DFT results

orthorhombic Ni1 S4 Ti1 V1 (Imma), (110) facet, top layer Ni, then TiVS4 / DFT (r2SCAN) / work function Φ 5.16 eV
D022 TaAl3, CB electrons / r2SCAN + SOC (remark: The undoped crystal's own electrons and holes change the coefficient by 10 μV/K or more up to 10²¹ per cm³ at 300 K, up to 10²¹ at 600 K and up to 10²¹ at 900 K, and the second set's often at heavier doping and lower temperature too. Those values hang on the overlap, and on giving electrons and holes the same relaxation time. HSE06 gives these bands no gap) / Seebeck coefficient (1e+18 cm⁻³ doping, 900 K) -7 μV/K / Seebeck coefficient (1e+19 cm⁻³ doping, 900 K) -7 μV/K / Seebeck coefficient (1e+20 cm⁻³ doping, 900 K) -12 μV/K / Seebeck coefficient (1e+21 cm⁻³ doping, 900 K) -50 μV/K
tetragonal Fe1 Pd1 Sb2 Ti2 (I-42d) / DFT (r2SCAN) / Ti spin moment magnitude (with SOC) 0.43 Bohr magnetons / Fe spin moment magnitude (with SOC) 1.11 Bohr magnetons
trigonal Au1 Ge2 Ni1 (P-3m1) / DFT (r2SCAN) / magnitude of the Ge quadrupole coupling constant 25.1 MHz / highest zero-field quadrupole resonance frequency of the Ge nuclei 4.19 MHz
hexagonal La1 Sr1 Zn4 (P6/mmm) / DFT (r2SCAN) / plasma frequency ω_p 4.02 eV / Fermi velocity v_F (rms) 3.87 ×10⁵ m/s / electrical resistivity times electron MFP 13.8 ×10⁻¹⁶ Ω m² / minimum plasma frequency 2.81 eV / maximum plasma energy ħω_p 4.50 eV / resistivity–mean free path product along the best axis 11.7 ×10⁻¹⁶ Ω m²
monoclinic Cs2 Sc1 Te4 Y1 (P2/m) / hybrid DFT (HSE06) / calculated minimum vertical gap between the valence and conduction bands 1.71 eV / calculated band gap with SOC 1.40 eV / calculated lowest direct bandgap including spin-orbit interaction 1.40 eV
trigonal N2 S1 Ti2 (P-3m1) / hybrid DFT (HSE06) (remark: doubtful) / calculated band-gap energy 0.31 eV
monoclinic Al1 In2 La8 (C2/m) / DFT (r2SCAN) / magnitude of the Al quadrupole coupling constant 5.10 MHz / highest zero-field quadrupole resonance frequency of the Al nuclei 1.38 MHz